When DyRuSi3 (I4mm, tetragonal) is calculated with r2SCAN, the unit cell volume is 169.3 Å³, the number of formula units Z is 2 and the volume per atom is 16.93 Å³.

When OZn (I4cm, tetragonal) is calculated with rigid-ion Morse (force field), the unit cell volume is 209.3 Å³, the number of formula units Z is 8 and the volume per atom is 13.08 Å³.

When antiperovskite OPbSr3 (Pm-3m, cubic) is calculated with revTPSS, the unit cell volume is 138.5 Å³, the number of atoms in the cell is 5 and the volume per atom is 27.70 Å³.

When GaLi2Pt (F-43m, cubic) is calculated with PBEsol, the unit cell volume (16 atoms) is 217.7 Å³ and the volume per atom is 13.60 Å³.

When orthorhombic Te2W is calculated with r2SCAN0, the unit cell volume (Z = 4) is 331.3 Å³ and the volume per atom is 27.61 Å³.

We ran r2SCAN+rVV10 on N2ScZr2 (R-3m, rhombohedral) and found that its unit cell volume (hexagonal axes, 15 atoms) is 213.3 Å³.

When Zr2NbPd (P4/mmm) is calculated with SCAN, the unit cell volume (4 atoms) is 76.46 Å³.

We ran r2SCAN on W6Cu7 (R-3m) and found that its unit cell volume (hexagonal axes) is 515.8 Å³ and its number of formula units Z is 3.

We ran PET-MAD-S 1.6 (machine-learned potential) on cubic GaP and found that its unit cell volume is 161.8 Å³ and its number of formula units Z is 4.

When B2ClLuO6Ra2 (P2_1/m, monoclinic) is calculated with r2SCAN, the unit cell volume is 394.1 Å³ and the number of atoms in the cell is 24.

We ran PBEsol on MoNiO6Sr2 (Fm-3m, cubic) and found that its unit cell volume (40 atoms) is 477.0 Å³.

We ran LDA on MgO (R3m, rhombohedral) and found that its unit cell volume (hexagonal axes, 24 atoms) is 277.2 Å³.